Calculated properties

When CuPt-ordered In0.5Ga0.5As is calculated with GGA-PBEsol, the lowest zone-center optical phonon frequency (negative if imaginary) is 46.88 cm^-1, the directionally averaged lattice thermal conductivity κL at 300 K is 16.69 W/(m K), the phonon thermal conductivity perpendicular to the c-axis at 300 K is 17.09 W/(m K), the lattice thermal conductivity in the c direction at 300 K is 15.89 W/(m K) and the average lattice thermal conductivity of the isotopically pure crystal at 300 K is 16.79 W/(m K). Experiment gives In0.5Ga0.5As (alloy, F-43m) a thermal conductivity of 0.05 W/(cm K) (polycrystal, lattice part, minimum of the alloy series).
We ran r²SCAN on Rb2NiPu3O12 (No. 166) and found that its E_hull is 67 meV atom⁻¹, its atomization energy per atom is 5.07 eV atom⁻¹, its mass per unit volume is 6.42 g/cm^3 and its DFT+SOC formation energy is -2.382 eV atom⁻¹.